Computed values

1. BeCo₂CaB₂ [Cmmm, orthorhombic]: r²SCAN volume of the conventional unit cell 125.5 Å³, number of atoms in the cell 12